{"formula": "CsAgHgSe2", "sg": "I-4m2", "xc": "PBEsol+D3(BJ)", "average volume per atom [Å³ per atom]": 26}
{"formula": "Ta₃W", "sg": "P2/m", "xc": "CHGNet 0.3.0 (machine-learned potential)", "average volume per atom [Å³ per atom]": 18}
{"formula": "ZrGeO4", "sg": "I41/a", "case": "Al on Zr's site, in the growth that favours it most", "xc": "r²SCAN with HSE06 band edges", "remark": "further charges may be stable", "formation energy E_f of the defect with charge +3 for a Fermi level at the top of the valence band [eV]": 0.04, "formation energy E_f of the defect with charge +2 for a Fermi level at the top of the valence band [eV]": 1.24, "formation energy E_f of the defect with charge +1 for a Fermi level at the top of the valence band [eV]": 2.54, "formation energy E_f of the defect with charge -1 for a Fermi level at the top of the valence band [eV]": 4.69}
{"formula": "Ba₈Nb₇WO₂₈", "sg": "P1", "xc": "r2SCAN", "modulus of elasticity in shear [GPa]": 14, "modulus of elasticity [GPa]": 39}
{"formula": "CsPaBr4", "sg": "C2/m", "xc": "r²SCAN+rVV10", "theoretical min. direct gap [eV]": 0.66, "bandgap calculated with spin–orbit coupling (SOC) [eV]": 0.00}
{"formula": "Y₂NiZnSi₂", "sg": "Pmm2", "xc": "HSE06", "remark": "doubtful: it includes the strain energy of another functional's geometry", "enthalpy of formation [eV/atom]": -0.8}
{"formula": "ZnMnF₄", "sg": "C2/c", "xc": "r²SCAN+U", "elastic constant C11 [GPa]": 149, "elastic constant C12 [GPa]": 17.3, "elastic constant C13 [GPa]": 65.9, "elastic constant C22 [GPa]": 96.9, "elastic constant C23 [GPa]": 38.9, "elastic constant C33 [GPa]": 150}
{"formula": "C2H12Tl2N2", "sg": "P21/c", "xc": "rVV10", "theoretical E_gap [eV]": 3.3}
{"formula": "B₄AlP₃As₂", "sg": "Imm2", "xc": "PBEsol", "theoretical E_gap [eV]": 0.4}
{"formula": "Y2Mg3UN6", "sg": "C2/m", "xc": "r2SCAN", "energy above the convex hull [meV per atom]": 77, "cohesive energy [eV/atom]": 5.42, "crystal density [g/cm³]": 6.19, "formation enthalpy with spin-orbit coupling [eV/atom]": -1.472}
{"formula": "BaMg₂P₂", "sg": "P-3m1", "case": "O substituting for P", "xc": "HSE06", "(+1/0) charge transition level above the VBM [eV]": 1.76, "(+1/0) charge transition level below the CBM [eV]": 0.03}
{"formula": "Y₄C₂Te", "sg": "P2₁/m", "case": "neutral Te vacancy defect, 28-atom cell, from the pure elements", "xc": "HSE06", "remark": "doubtful: it includes the strain energy of another functional's geometry", "defect formation enthalpy ΔH_f [eV]": 4.0}